We ran r2SCAN+rVV10 on amorphous tin germanium tungsten aluminum oxide (Ge/(Sn+Ge+W+Al) = 0.28, W/(Sn+Ge+W+Al) = 0.17, Al/(Sn+Ge+W+Al) = 0.05) (remark: a learned potential made the glass) and found that its 300 K min. thermal conductivity (Cahill-Pohl) is 0.83 W/(m·K), its Cahill–Pohl κ_min in the high-temperature limit is 0.91 W/(m·K), its longitudinal sound velocity vl is 4.40 km/s and its transverse acoustic velocity is 2.43 km/s.

When interstitial O in Fr3Lu(PO4)2 [P-3m1] (in the growth that favours it most) is calculated with r2SCAN with HSE06 band edges, the formation energy at the VBM for charge state +2 is 1.90 eV, the formation energy at the VBM for charge state +1 is 1.51 eV, the formation energy at the VBM for charge state 0 is 2.62 eV, the formation energy at the VBM for charge state -1 is 6.00 eV and the formation energy at the VBM for charge state -2 is 10.51 eV.

We ran r²SCAN on Y4GaN2S [P-6m2, no. 187] (remark: metallic, and in good metals electrons carry most of the heat) and found that its Pugh's ratio B/G is 1.63, its longitudinal speed of sound is 6.09 km/s, its vt is 3.53 km/s, its mean sound velocity vm is 3.92 km/s, its Debye temperature is 439 K and its glass limit of κ_lat is 1.0 W/(m·K).

When NaBTiO4 [I-4, no. 82] is calculated with MACE-MPA-0 (machine-learned potential), the lowest Γ-point phonon frequency excluding acoustic modes (imaginary reported as negative) is 115.0 cm⁻¹.